Computed values

[r²SCAN] orthorhombic Eu3Pd4As4 (Pmmm, No. 47), (0 1 0)-oriented surface, EuPd3As2-terminated, with Eu2PdAs2 beneath and, on the other side, Eu2PdAs2-terminated, with EuPd3As2 beneath: averaged surface energy E_surf = 1.23 J m-2, mean tensile surface stress averaged over in-plane directions = 0.5 N/m
[r²SCAN] Ta3S5 (P1), (10-1) surface, ending in half a plane of Ta over 5 S: averaged surface energy E_surf = 0.72 J m-2, mean tensile surface stress averaged over in-plane directions = -0.6 N/m